First-principles data

| formula | symmetry | system | method | remark | result |
|---|---|---|---|---|---|
| WTe₂ (tungsten ditelluride) | P6̄m2, hexagonal | - | r2SCAN and r2SCAN+rVV10 | signs depend on the cell's orientation | electronic term of the EO tensor element r22 -0.10 pm/V |
| Ca₈Al | I4/mmm, tetragonal | - | r²SCAN | - | Re(ε) at 633 nm -10; ε2 at 633 nm 6.6 |
| Y₅Ge₆ | Cmmm, orthorhombic | - | r²SCAN | - | N(EF) 0.38 per eV per atom |
| AgMgPt₂O₆ | Cmmm, orthorhombic | at a temperature of 300 K | r²SCAN | - | cubic-to-harmonic force ratio in percent at classical thermal displacements 13; 100 × τ_4ph⁻¹/τ_total⁻¹ for heat-carrying modes 10; percent of lattice heat conduction due to interband phonon tunneling 1 |
| Sr₂Al₂GeO₇ | P2₁, monoclinic | - | r²SCAN | - | shear modulus G 51.8 GPa; elastic modulus 132 GPa; Poisson's ratio 0.28; density 4.10 g/cm³; incompressibility K 99.0 GPa; Ranganathan–Ostoja-Starzewski anisotropy index 0.19 |
| KBa₂SbO₅ | Immm, orthorhombic | - | GGA-PBEsol | - | average volume per atom 17.3 Å^3/atom |
| SrZnGa₂Sn | Imm2, orthorhombic | - | r²SCAN | - | average partial charge on strontium by Bader partitioning 1.39 e; average partial charge on zinc by Bader partitioning -0.26 e; average partial charge on gallium by Bader partitioning -0.38 e; average partial charge on tin by Bader partitioning -0.38 e |
| YPtPdIn | P6₃mc, hexagonal | - | vdW-DF-C09 | doubtful: it includes the strain energy of another functional's geometry | E_form -0.91 eV/atom |
| CuGa₂Se₃S | P1, triclinic | - | HSE | - | largest absolute integrated magnetization in any Cu atomic sphere 0.33 μB; largest absolute integrated magnetization in any Se atomic sphere 0.16 μB |
| anti-ThCr2Si2-type Gd₂BiO₂ (001) on B1 LiF (100) | - | - | r2SCAN+rVV10 with HSE06 band edges | this method failed a lab check: a barrier's change between two metals on one substrate; 4f levels left out | Ec − EF at the interface 7.66 eV; EF − Ev at the interface 4.19 eV |
| NpBe₁₃ | Fm3̄c, cubic | - | r²SCAN | - | N(EF) with SOC 0.18 per eV per atom |
| RaCeCuS3 | Cmcm | - | r2SCAN+rVV10 shifted to the HSE06 gap | - | calculated energy difference ΔE (absorption onset minus band gap) 0.76 eV; direct optical absorption onset E_onset at 10 μm⁻¹ 4.70 eV; direct contribution to the absorption coefficient at 589 nm 0.00 per μm; theoretical maximum power conversion efficiency of a 0.5 μm thick solar cell from direct absorption 6.6 % |